{"formula": "sulvanite-type Cu₃VTe₄", "sg": "P-43m", "xc": "r2SCAN", "high-frequency dielectric constant ε∞ (r2SCAN)": 10.09}
{"formula": "SrHfO₃", "sg": "Pnma", "xc": "r2SCAN", "high-frequency dielectric constant ε∞ (r2SCAN)": 4.08}
{"formula": "cubic spinel Ge₃N₄", "xc": "r2SCAN", "high-frequency dielectric constant ε∞ (r2SCAN)": 6.31}
{"formula": "InGaAsP", "sg": "R3m", "xc": "r2SCAN", "high-frequency dielectric constant ε∞ (r2SCAN)": 11.49}
{"formula": "Cs₂Ba₃Bi₄", "sg": "P2₁/c", "xc": "r2SCAN", "high-frequency dielectric constant ε∞ (r2SCAN)": 9.34}
{"formula": "BaAu₂SiSe₄", "sg": "I222", "xc": "r2SCAN", "high-frequency dielectric constant ε∞ (r2SCAN)": 6.83}